Simulation summary

At the r²SCAN+rVV10 level, tetragonal BaSnSb2 (space group I4/mcm, no. 140) shows a field gradient Vzz (Sb) of -37.8 ×10²¹ V/m², a field gradient's asymmetry (Sb) of 0.43, a quadrupole coupling size (Sb) of 496 MHz and a highest NQR line (Sb) of 144 MHz.
At the vdW-DF-cx level, La3Pt2Ge2 (space group Immm) (remark: doubtful: it includes the strain energy of another functional's geometry) shows a formation energy of -0.98 eV/atom.
According to r²SCAN shifted to the HSE06 gap, monoclinic Sr2Cu5F14 (space group C2/c, no. 15) has an onset of direct absorption at 1 per μm of 4.70 eV, a calculated onset above band gap of 0.24 eV, an onset of direct absorption at 10 per μm of 5.05 eV, a direct absorption at 589 nm of 0.00 per μm and an efficiency of an ideal solar cell 0.5 μm thick by direct absorption of 0.0 %.
At the r²SCAN level, Hf4BiAs2P (space group P-6m2) shows an elastic constant (C11) of 186 GPa, an elastic constant (C12) of 86.2 GPa, an elastic constant (C13) of 99.3 GPa, an elastic constant (C33) of 207 GPa and an elastic constant (C44) of 112 GPa.
According to r²SCAN+rVV10, a (01-1)-oriented triclinic NaEu(C2O4)(SO3)·3H2O surface (space group P-1, no. 2) (terminated by a half layer of H, with H beneath) has a moment within spheres of topmost atoms (Eu) of 6.04 μB.
According to r²SCAN, orthorhombic ScIrSi2 (space group Pnma, no. 62) has an interband ε2 (0.5 eV) of 21, an interband ε2 (0.75 eV) of 15, an interband ε2 (1 eV) of 17, an interband ε2 (1.25 eV) of 15, an interband ε2 (1.5 eV) of 13 and an interband ε2 (2 eV) of 17.
At the r²SCAN level, triclinic FrCu(SO4)2 (space group P-1, no. 2) shows a field gradient Vzz (Fr) of 23.1 ×10²¹ V/m², a field gradient's asymmetry (Fr) of 0.70, a field gradient Vzz (Cu) of -15.7 ×10²¹ V/m², a field gradient's asymmetry (Cu) of 0.01, a quadrupole coupling size (Cu) of 83.3 MHz and a highest NQR line (Cu) of 41.7 MHz.
At the r²SCAN level, tetragonal La2Cu4AuSi3 (space group P-4m2, no. 115) shows a reflectance (450 nm) of 49 %, a reflectance (550 nm) of 47 %, a reflectance (633 nm) of 52 % and a reflectance (650 nm) of 54 %.
At the r²SCAN level, monoclinic Ho2Co3Ge5 (space group C2/c, no. 15) shows a volume of 15.9 Å³/atom.
Measurements on Cu0.5Ni0.5Fe2O4 (alloy, spinel, Fd-3m) find a density of 5.36 g/cm³ (ceramic, 298 K, X-ray density, X-ray diffraction). According to r²SCAN+U, monoclinic CuNiFe4O8 (space group C2/m, no. 12) has an energy above hull of 20 meV/atom and a density of 5.36 g/cm³.
According to r²SCAN, tetragonal Sc2Mn3RhSi4 (space group P-4m2, no. 115) has an interband ε2 (0.5 eV) of 44, an interband ε2 (0.75 eV) of 48, an interband ε2 (1 eV) of 35, an interband ε2 (1.25 eV) of 29, an interband ε2 (1.5 eV) of 25 and an interband ε2 (2 eV) of 20.
According to HSE06 + SOC, electrons in NbCl4 (space group C2/m) has a Seebeck coefficient at 900 K (doping 1e+18 per cm³) of -746 μV/K, a Seebeck coefficient at 900 K (doping 1e+19 per cm³) of -548 μV/K, a Seebeck coefficient at 900 K (doping 1e+20 per cm³) of -350 μV/K and a Seebeck coefficient at 900 K (doping 1e+21 per cm³) of -152 μV/K.
At the AMSET without the carriers' screening of phonons (r²SCAN's bands fitted to HSE06's, with spin-orbit coupling) level, cubic BiIrTe (space group P213, no. 198) (temperature: 600, bands: hse06, carriers: holes, doping: 19) shows a Seebeck coefficient with 10¹⁹ holes per cm³ at 600 K by AMSET of 392 μV/K.
According to r²SCAN+rVV10 shifted to the HSE06 gap, monoclinic FrOsCl6 (space group C2/c, no. 15) has a refractive index at long wavelengths of 2.10, an electronic permittivity of 4.42, a refractive index at 589 nm of 2.36, a birefringence at long wavelengths of 0.044, a birefringence at 589 nm of 0.151 and an onset of direct absorption at 1 per μm of 2.34 eV.
According to GGA-PBEsol, Ga6AlNSb6 (space group Imm2) has a density of states within about 0.4 eV of the Fermi level of 0.113 states/eV per atom.
At the r²SCAN level, tetragonal Ba2Zn4Ga3Al (space group P-4m2, no. 115) shows an interband ε2 (3 eV) of 14 and an interband ε2 (5 eV) of 5.4.